At the r2SCAN meta-GGA level, CaIn(BO3)2 (R-3) shows a magnetic moment of 1.0 μB per formula unit.